DFT results

F-43m BAs(111)B on P-6m2 InSe(0001) by r2SCAN+rVV10 with HSE06 band edges → valence band step from InSe to BAs 0.45 eV, conduction band step from InSe to BAs 1.10 eV
SrAuZnSn2 (I-4m2) by r²SCAN → NN Au–Sn separation 2.75 angstrom, NN Zn–Sn separation 2.75 angstrom, NN Sr–Sn separation 3.58 angstrom
SrTaO2N (Pmc2_1, no. 26) by r²SCAN → incompressibility 166 GPa
Ba2AlWO6 (I4/mmm, no. 139) by r2SCAN+U → incompressibility 175 GPa